Computed values

| Formula | Symmetry | Method | Volume of the unit cell (hexagonal axes, 12 atoms) [Å³] | Volume per atom [Å³] |
|---|---|---|---|---|
| Ba2SSe | R-3m | r2SCAN | 418.7 | 34.89 |